{"compound": "tetragonal La2PtAu3Sn4", "space_group": "#115", "method": "r²SCAN", "field gradient Vzz (La) [×10²¹ V/m²]": 3.16, "field gradient's asymmetry (La)": 0.51, "quadrupole coupling size (La) [MHz]": 15.7, "highest NQR line (La) [MHz]": 3.28}
{"compound": "orthorhombic Gd3Pd4Zn4 (121) surface", "space_group": "#71", "method": "r²SCAN", "work function [eV]": 3.78}
{"compound": "monoclinic ScSbO4", "space_group": "#13", "method": "PBEsol", "volume [Å³ per atom]": 11.6}
{"compound": "Fe2Co3Pt4", "space_group": "C2/m", "method": "r²SCAN", "volume [Å³ per atom]": 13.4}
{"compound": "tetragonal SrAu4Al8Si", "space_group": "#99", "method": "r²SCAN", "nearest neighbours (Au–Si) [Å]": 2.53, "nearest neighbours (Au–Al) [Å]": 2.57, "nearest neighbours (Sr–Si) [Å]": 3.25}
{"compound": "amorphous cobalt-iron-zirconium-boron (70 at.% Co, 10 at.% Fe, 5 at.% Zr and 15 at.% B)", "method": "r²SCAN", "remark": "a learned potential made the glass", "density [g/cm³]": 8.21}
{"compound": "YInSeS", "space_group": "P-6m2", "method": "HSE06 + spin-orbit coupling", "undoped Seebeck coefficient (a, 600 K) [μV/K]": 248, "undoped Seebeck coefficient (a, 900 K) [μV/K]": 194, "undoped Seebeck coefficient (c, 600 K) [μV/K]": 804, "undoped Seebeck coefficient (c, 900 K) [μV/K]": 567}
{"compound": "cubic perovskite NaNbO3", "method": "HSE06+BSE", "binding energy of the lowest direct exciton [eV]": 0.399, "refractive index at 589 nm with excitons": 2.462}
{"compound": "hexagonal Lu3In", "space_group": "#194", "method": "r²SCAN", "remark": "the magnetic order is undecided", "magnetic moment [μB per atom]": 0.33}
{"compound": "tetragonal IrPdZn5", "space_group": "#123", "method": "r²SCAN", "colour CIELAB (L*)": 80, "colour CIELAB (a*)": 1, "colour CIELAB (b*)": 5, "colour CIELAB (C*)": 5}
{"compound": "Mg(VO)2(PO4)2", "space_group": "P21/c", "method": "HSE06", "calculated least direct gap [eV]": 3.44}
{"compound": "Na2Ba6Mn2Ru2O17", "space_group": "P63/mmc", "method": "r2SCAN+U shifted to the HSE06 gap", "refractive index at long wavelengths": 2.09, "electronic permittivity": 4.36, "refractive index at 589 nm": 2.19, "birefringence at long wavelengths": 0.097, "birefringence at 589 nm": 0.140, "Abbe number": 11}